Simulation summary

At the r2SCAN level, BaPdAsO₆ (space group P312) shows a magnetization of 0.090 T and a spin polarisation at the Fermi level of -94 %.
At the r2SCAN level, CaY₂Mg₉ (space group R-3m) shows a magnetization of 0.033 T and a spin polarisation at the Fermi level of 15 %.
According to r2SCAN+rVV10, C₁₂H₃₆Br₂P₄Tc (space group I-42m) has a magnetization of 0.022 T.
According to r2SCAN, FePd₈Zn₂ (space group Immm) has a magnetization of 0.33 T and a spin polarisation at the Fermi level of -37 %.
At the r2SCAN+U level, BaLaMnO₄ (space group I4mm) shows a magnetization of 0.46 T and a spin polarisation at the Fermi level of 100 %.
According to r2SCAN+rVV10, rock-salt cerium phosphide has a magnetization of 0.20 T and a spin polarisation at the Fermi level of 86 %.
At the r2SCAN level, FeCo5Pt6 (space group Immm) shows a magnetization of 1.14 T and a spin polarisation at the Fermi level of -60 %.
According to r2SCAN, ScFeP (space group P2₁/m) has a magnetization of 0.54 T and a spin polarisation at the Fermi level of -62 %.
According to r2SCAN+U, K₂U(PO₄)₂ (space group P-3) has a magnetization of 0.11 T.
At the r2SCAN+U level, WMoO4 (space group Cmmm) shows a magnetization of 0.66 T.
According to r2SCAN+U, Cs5Np2F12 (space group P-1) has a magnetization of 0.19 T and a spin polarisation at the Fermi level of 100 %.
According to r2SCAN, YSc₂Ni (space group Pnma) has a magnetization of 0.11 T and a spin polarisation at the Fermi level of 32 %.
According to r2SCAN, BaRu₂Xe₅F₂₂ (space group Fmmm) has a magnetization of 0.12 T.
According to r2SCAN, YCoSi2 (space group P21/m) has a magnetization of 0.11 T and a spin polarisation at the Fermi level of 32 %.
According to r2SCAN, SrNiPuS₃ (space group Cmcm) has a magnetization of 0.36 T and a spin polarisation at the Fermi level of 100 %.
At the r2SCAN level, MnPd₁₅Au₄ (space group P4/mmm) shows a magnetization of 0.29 T and a spin polarisation at the Fermi level of -28 %.
According to r2SCAN, Ni₁₄RuIr (space group Amm2) has a magnetization of 0.74 T and a spin polarisation at the Fermi level of -64 %.
At the r2SCAN level, MnNi₂Rh (space group P4/mmm) shows a magnetization of 1.28 T and a spin polarisation at the Fermi level of -1 %.
According to r2SCAN+U, PuPoO₄ (space group I4₁/amd) has a magnetization of 0.58 T.
At the r2SCAN level, Sc₂Ni₃Pt₃ (space group Pmmm) shows a magnetization of 0.13 T and a spin polarisation at the Fermi level of -69 %.